Simulation summary

Within r2SCAN+rVV10, Ba2Bi3Sb2 [C2/m, no. 12] is found to have a CIE L* of 79, an a* coordinate in CIELAB color space of -1, a CIELAB yellow-blue coordinate b* of 2 and a chroma C* of 2.
Within r2SCAN+rVV10 with HSE06 band edges, cubic MgAl2O4(111) with a rhombohedral NiS(10-11) overlayer (remark: this method failed a lab check: a barrier's change between two metals on one substrate) is found to have a Schottky barrier Φn of 4.73 eV and a Schottky barrier Φp of 2.54 eV.